## C2 Er2 Lu1 (space group P63/mmc)
r²SCAN results
conventional cell volume (10 atoms): 201.2 Å³
volume per atom: 20.12 Å³

## sulfur tetrachloride (space group P21/m)
r2SCAN+D4 results
conventional cell volume (10 atoms): 269.3 Å³
volume per atom: 26.93 Å³

## MoNi3 (space group P63/mmc)
vdW-DF3-opt1 results
conventional cell volume: 91.52 Å³
number of formula units Z: 2

## Bi2 Cd1 Hf6 (space group P-62m)
SevenNet-l3i5 (machine-learned potential) results
remark: doubtful: it relaxed to a cell whose proportions differ from the given one's by over 8%
conventional cell volume (9 atoms): 203.9 Å³

## Nb5Si3 (space group I4/mcm)
PET-OMat (a learned potential that was trained on PBE), at its own relaxed structure and not DFT's results
conventional cell volume (Z = 4): 521.6 Å³

## Al1 Cu1 W1 (space group Imma)
GGA-PBEsol results
conventional cell volume (Z = 4): 158.9 Å³

## In2 S2 Se2 Zn1 (space group P-42m)
r2SCAN+rVV10 results
conventional cell volume (Z = 2): 354.6 Å³

## Ag2 In1 La2 (space group P4/mbm)
r²SCAN results
conventional cell volume: 272.7 Å³
number of formula units Z: 2

## WAuNi2 (space group I-4m2)
GGA-PBEsol results
conventional cell volume: 105.1 Å³
number of atoms in the cell: 8

## monoclinic NiCo2Se4 (space group C2/m)
r²SCAN results
conventional cell volume (14 atoms): 229.1 Å³

## cesium hexafluoronickelate(IV) (space group Fm-3m)
DFT-LDA results
conventional cell volume (36 atoms): 627.8 Å³

## O6 Sr2 Ti1 Zr1 (space group Fm-3m)
RPBE results
conventional cell volume: 543.3 Å³
number of formula units Z: 4